Q: What does HSE give for the point defect N$_{O}$ in melt-quenched amorphous O$_{60}$La$_{20}$Al$_{20}$ (site-averaged) (remark: this method failed its lab check; a learned potential made the glass)?
A: The U_eff (q = 0) is 0.05 eV.